DFT results

TM predicts that Nb2RuIrO8 (space group Imm2) has a theoretical bandgap of 0.00 eV.